First-principles data

Formula	Space group	Functional	Result
RhBa₄O	P2/m	r²SCAN+rVV10	hull distance 67 meV/atom; E_coh per atom 3.93 eV/atom; theoretical density 4.88 g/cm3
tavorite-type Li₂FeVP₂O₈F₂	-	r²SCAN+U	hull distance 0.0 meV/atom; theoretical density 3.32 g/cm3
CdTlCsSe₂	C2/m	r²SCAN+rVV10	hull distance 32 meV/atom; E_coh per atom 2.85 eV/atom; theoretical density 5.89 g/cm3; ΔH_f (incl. SOC) -0.858 eV/atom
C₃H₃F₃N₄	P2₁/c	r²SCAN+rVV10	hull distance 190 meV/atom; E_coh per atom 4.61 eV/atom; theoretical density 1.95 g/cm3